At the r2SCAN+SOC level, CsBiSSe in R3m, No. 160 shows a volume of the conventional unit cell (hexagonal axes, Z = 3) of 391.6 Å³.
According to DFT (PBEsol), BaLa2Co in P-3m1, No. 164 has a volume of the conventional unit cell of 137.6 Å³, a number of atoms in the cell of 4 and a volume per atom of 34.39 Å³.